First-principles data

LaSrBaI7 in C2/m by r2SCAN+rVV10 -> unit cell volume 2926 Å³, number of atoms in the cell 40